Calculated properties

compound; symmetry; case; method; remark; result; measured
Ta3Mg; P4/mmm; on the lattice of Ta3In; PET-OMAD-S (machine-learned potential); -; lowest optical phonon at the zone centre (negative if imaginary) 109.0 cm⁻¹; -
orthorhombic Fe2 Ni1 Pd1; Cmmm; -; r²SCAN; -; magnetic moment 1.76 μB per atom; -
orthorhombic Al3 Bi2 Ga1 Sb2; Fmm2; [010] axis strained by -3%, remaining dimensions unchanged; CAM-B3LYP+SOC; -; lowest optical phonon at the zone centre (negative if imaginary) 63.77 cm⁻¹; -
monoclinic Au1 Hf1 Sc1; C2/m; -; r²SCAN; -; "plasma frequency 3.22 eV; rms Fermi velocity 3.31 ×10⁵ m/s; resistivity times mean free path 17.3 ×10⁻¹⁶ Ω m²; lowest plasma frequency 2.20 eV; highest plasma frequency 3.77 eV; resistivity times mean free path along best axis 13.2 ×10⁻¹⁶ Ω m²"; -
tetragonal Au1 In2 Ni5; I4/mmm; in the unit cell of CoNi5In2; GGA-PBEsol; -; bulk modulus 241 GPa; -
orthorhombic Co2 Ni1 Pd2 Si10; Immm; -; PET-OMat-S (machine-learned potential); -; bulk modulus 143 GPa; -
cubic Ru2 Sb1 Zn1; Fm-3m; -; r²SCAN; -; "permittivity at 633 nm (ε1) 9.7; permittivity at 633 nm (ε2) 15"; -
HfZrO4 (HZO); Pc; Hf-site La adjacent to Hf-site Ta (La_Hf–Ta_Hf), atomically ordered alloy; PBE0; -; "binding energy (positive if they attract) (La_Hf(0) + Ta_Hf(+1) → La_Hf–Ta_Hf(+1)) 0.14 eV; binding energy (positive if they attract) (La_Hf(-1) + Ta_Hf(+1) → La_Hf–Ta_Hf(0)) 0.27 eV; binding energy (positive if they attract) (La_Hf(-1) + Ta_Hf(0) → La_Hf–Ta_Hf(-1)) 0.09 eV; binding energy (positive if they attract) (La_Hf(-1) + Ta_Hf(-1) → La_Hf–Ta_Hf(-2)) 0.01 eV"; -
tetragonal O7 S3 Si2 Y4; I4_1/amd; O-site N (N_O), crystallographic site 8e, x/a = 0, y/b = 0.25, z/c = 0.15; r2SCAN with HSE06 band edges; further charges may be stable; "transition level above valence band (+1/0) 0.75 eV; transition level below conduction band (+1/0) 2.79 eV; transition level above valence band (0/-1) 0.92 eV; transition level below conduction band (0/-1) 2.61 eV"; -
monoclinic Hf5 N5 Sc1; C2/m; -; r²SCAN; -; phonon-limited resistivity at 300 K 34.5 μΩ cm; -
Zn2SiO4-III; Pnma; O vacancy, site 4c at 0.39 0.25 0.86; r2SCAN with HSE06 band edges; further charges may be stable; "zero phonon line (hole capture at charge +1) 2.61 eV; classical barrier to nonradiative capture (hole capture at charge +1) 0.01 eV"; -
monoclinic Sr(SCN)2 (strontium thiocyanate); C2/c; native N interstitial (N_i), host decomposition products as atomic reservoirs; r2SCAN with HSE06 band edges; -; formation energy with Fermi level at valence band top (charge -3) 13.02 eV; -
tetragonal Hf1 In1 Pt1 Rh1; I-4m2; -; r²SCAN; -; bulk modulus 191 GPa; -
rhombohedral Fe6 Ge4 Li1; R-3m; (01-12) surface plane, terminated by Li over Fe; r²SCAN; -; work function 3.80 eV; -
cubic Al3 C1 Zr3; Fd-3m; -; r²SCAN; -; "elastic constant (C11) 243 GPa; elastic constant (C12) 80.2 GPa; elastic constant (C44) 85.9 GPa"; -
cubic barium stannate; -; temperature: 300, grain: 20; Boltzmann equation in r2SCAN; -; "mean lattice thermal conductivity at 300 K by the Boltzmann equation in r2SCAN 8.71 W/(m K); lattice thermal conductivity in its worst direction at 300 K by the Boltzmann equation in r2SCAN 8.71 W/(m K); ratio of the best direction's lattice thermal conductivity to the worst's at 300 K by the Boltzmann equation in r2SCAN 1.00; mean width of the phonons, as a share of their frequency, at 300 K by the Boltzmann equation in r2SCAN 2.25 %; share of the lattice thermal conductivity that is tunnelling between modes at 300 K by the Boltzmann equation in r2SCAN 3.55 %; mean lattice thermal conductivity in r2SCAN at 300 K in grains of 20 nm 4.5 W/(m K)"; thermal conductivity = 9.7 W/(m K) (cubic, ceramic, 298 K, about 95% dense, laser flash)
LaCuSi; P63/mmc; neutral Cu vacancy, Cu-rich; r²SCAN; -; formation energy 1.19 eV; -
tetragonal TeO2(100) with an orthorhombic BaSi2O5(100) overlayer; -; -; r2SCAN+rVV10; -; "work of separation 1.11 J/m²; shortest distance across 2.32 Å; interface dipole -1.18 eV"; -
orthorhombic B1 Pd4 Pt2; Fddd; -; r²SCAN; -; resistivity times mean free path along worst axis 10.0 ×10⁻¹⁶ Ω m²; -
trigonal Al2 C1 O1 Ti4; P-3m1; spin-orbit: if heavy; isotropic Eliashberg theory in r2SCAN; -; superconducting temperature by isotropic Eliashberg theory 0.2 K; -
ferroelectric orthorhombic hafnia; -; Hf-site Sr adjacent to Hf-site Ti (Sr_Hf–Ti_Hf); r²SCAN; -; metastable transition level above valence band (-1/-2) 0.47 eV; -
monoclinic Cu1 Fe1 Mo2 O8; C2/c; (1 1 -4) surface plane, on: cation; r2SCAN+U; -; "adsorption energy of H2O on a metal or metalloid ion -1.03 eV; adsorption energy of NH3 on a metal or metalloid ion -1.31 eV; adsorption energy of H2O on a metal or metalloid ion less that of NH3 0.28 eV"; -
tetragonal Fe4 Ir1 Pd1 Si2; P-4m2; -; DFT-LDA; doubtful: it relaxed to a cell whose proportions differ from the given one's by over 8%; magnetic moment 1.06 μB per atom; -
low quartz (silica); -; O-site F adjacent to Si-site Mg (F_O–Mg_Si); HSE; "F_O–Mg_Si(-3) may not be converged; at or just beyond a band edge in HSE06"; "transition level above valence band (-1/-3) 7.81 eV; transition level below conduction band (-1/-3) -0.02 eV"; -